compound & symmetry & method & result \\
\hline
PtNi$_{2}$Na$_{2}$O$_{6}$ & C2/m & DFT-HSE06 & calculated direct band gap 2.14 eV; calculated electronic band gap E$_{g}$ with SOC included 2.02 eV \\
tetragonal Pb$_{2}$CsBr$_{5}$ & I4/mcm & HSEsol & calculated direct band gap 4.09 eV \\